1. chalcopyrite AgAlS2 (I-42d, #122): PET-OMAD-S (machine-learned potential) volume of the conventional unit cell 331.1 Å³, number of formula units Z 4
2. tetragonal HfSeSi (P4/nmm, #129): DFT (PBE) unit cell volume 109.1 Å³, number of formula units Z 2, volume per atom 18.18 Å³
3. MgCdPbO4 (Imma): MACE-MPA-0 (machine-learned potential) cell volume V 386.5 Å³, number of formula units Z 4
4. AgAuZnGeSe4 (I-4): MS0 cell volume V (16 atoms) 392.1 Å³, volume per atom 24.51 Å³
5. fcc Au: HSEsol conventional cell volume (4 atoms) 67.88 Å³, volume per atom 16.97 Å³
6. trigonal Al2Co2Sn (P-3m1, #164): PET-OMat-S (machine-learned potential) cell volume (5 atoms) 75.63 Å³, volume per atom 15.13 Å³
7. monoclinic HfS3 (P2_1/m, #11): r2SCAN+D3(BJ) conventional cell volume 161.9 Å³, number of atoms in the cell 8
8. rhombohedral MgRu4Sc3 (R-3m, #166): DFT (r2SCAN) cell volume V (hexagonal axes, Z = 3) 382.8 Å³
9. tetragonal MoNZr (P4/nmm, #129): MACE-MPA-0 (machine-learned potential) volume of the unit cell 81.84 Å³, number of formula units Z 2
10. orthorhombic NbRu2Ta3 (Amm2, #38): hybrid DFT (HSE06) unit cell volume (12 atoms) 196.6 Å³, volume per atom 16.38 Å³
11. tetragonal Br7Cs3Sn2 (I4/mmm, #139): r2SCAN+rVV10 unit cell volume (24 atoms) 972.7 Å³
12. trigonal Nb2S7SeTa2 (P3m1, #156): r2SCAN+rVV10 volume of the unit cell (12 atoms) 238.0 Å³
13. VSi2 (Fddd): DFT (r2SCAN) unit-cell volume 300.0 Å³, number of atoms in the cell 24
14. triclinic O6SiSnTi (P1, #1): MACE-MPA-0 (machine-learned potential) unit-cell volume 151.4 Å³, number of formula units Z 1
15. monoclinic Pd2PtSr2 (C2/c, #15): DFT (r2SCAN) unit cell volume (20 atoms) 460.6 Å³
16. TaNb2VS10 (Pm): rVV10 volume of the conventional unit cell 383.9 Å³, number of formula units Z 1
17. trigonal CHfNV (P3m1, #156): SevenNet-l3i5 (machine-learned potential) unit-cell volume 42.24 Å³, number of formula units Z 1, volume per atom 10.56 Å³
18. monoclinic PdSbTe4 (P2/m, #10): r2SCAN+rVV10 volume of the unit cell (6 atoms) 166.5 Å³
19. cubic HfMo (Pm-3m, #221): DFT (r2SCAN) unit cell volume (Z = 1) 36.28 Å³
20. cubic Nb3Rh (Pm-3n, #223): OFR2 cell volume V 134.0 Å³, number of formula units Z 2
21. GeHf2O6 (C222): DFT (PBEsol) cell volume (18 atoms) 390.3 Å³, volume per atom 21.68 Å³
22. tetragonal MoO7Zr2 (P4/mbm, #127): r2SCAN+rVV10 volume of the conventional unit cell (Z = 2) 241.2 Å³
23. CsGeON (Pca21): DFT (r2SCAN) unit cell volume (Z = 4) 296.8 Å³, volume per atom 18.55 Å³
24. rhombohedral CTa2 (R-3m, #166): DFT (r2SCAN) unit cell volume (hexagonal axes, 9 atoms) 125.2 Å³
25. orthorhombic GeSiTe8W2 (Pmmm, #47): PET-OMAD-S (machine-learned potential) volume of the unit cell 333.9 Å³, number of formula units Z 1, volume per atom 27.82 Å³
26. Ge2SSe (R-3m): revPBE unit cell volume (hexagonal axes, 12 atoms) 271.0 Å³
27. hexagonal ClMg2MoN2 (P-6m2, #187): revPBE unit cell volume (6 atoms) 82.35 Å³
28. tetragonal AlBi2O6Sc (P4/mmm, #123): DFT (PBEsol) cell volume V 117.3 Å³, number of formula units Z 1, volume per atom 11.73 Å³
29. Ca3Al2N4 (P212121): DFT (r2SCAN) unit cell volume (72 atoms) 980.6 Å³
30. NaBiZr2O6 (C2/m): DFT (r2SCAN) volume of the unit cell (20 atoms) 330.7 Å³
31. tetragonal SbTiW2 (P4_2/mmc, #131): r2SCAN+D3(BJ) conventional cell volume (8 atoms) 131.5 Å³, volume per atom 16.43 Å³
32. PbHg2Cl6 (P-1): r2SCAN+rVV10 unit cell volume (9 atoms) 251.9 Å³, volume per atom 27.99 Å³